DFT results

Within DFT-r2SCAN, CoGa4La2Ru3 (space group P-4m2) is found to have a unit cell volume (Z = 1) of 184.2 Å³. rhombohedral Sb2Se3 was studied in PBE+D3(BJ), where its unit cell volume (hexagonal axes) equals 394.1 Å³ and its number of atoms in the cell equals 15. Within DFT-PBEsol, AuCu2In (space group P4/mmm) is found to have a unit cell volume of 60.20 Å³ and a number of atoms in the cell of 4. Within PET-OMat-S (machine-learned potential), Mo2N2RuSi (space group P4mm) is found to have a unit cell volume (Z = 1) of 69.00 Å³ and a volume per atom of 11.50 Å³. In3LaNi (space group I4mm) was studied in DFT-r2SCAN, where its unit cell volume (Z = 2) equals 235.9 Å³. Within HISS, Mo3Ni (space group Pm-3n) is found to have a unit cell volume (Z = 2) of 111.8 Å³ and a volume per atom of 13.98 Å³. Ge2Si2BrCl (space group P-3m1) was studied in rev-vdW-DF2, where its unit cell volume (12 atoms) equals 305.8 Å³. rocksalt SeYb was studied in RPBE, where its unit cell volume (8 atoms) equals 211.4 Å³. Within DFT (LDA), BePbSTe (space group R3m) is found to have a unit cell volume (hexagonal axes) of 263.2 Å³ and a number of atoms in the cell of 12. Within rVV10, Sb2Se2Te (space group R3m) is found to have a unit cell volume (hexagonal axes, 15 atoms) of 451.0 Å³. CuNi2Zn (space group I4/mmm) was studied in DFT-r2SCAN, where its unit cell volume equals 89.68 Å³, its number of formula units Z equals 2 and its volume per atom equals 11.21 Å³. Within DFT-r2SCAN, LaPdSiN (space group P4/nmm) is found to have a unit cell volume (Z = 2) of 133.9 Å³.